CaLa$_{3}$ (P4/mmm, No. 123) was studied in r2SCAN, where its unit-cell volume (Z = 1) equals 157.5 Å³.

Within r2SCAN, ScB3N4 (P-43m) is found to have a unit-cell volume of 62.66 Å³ and a number of formula units Z of 1.

NbMo2Se2Te4 (P3m1) was studied in vdW-DF3-opt1, where its unit-cell volume equals 222.0 Å³ and its number of atoms in the cell equals 9.

LaLu2AlO6 (Pmn21) was studied in MACE-MPA-0 (machine-learned potential), where its unit-cell volume (Z = 2) equals 266.5 Å³ and its volume per atom equals 13.33 Å³.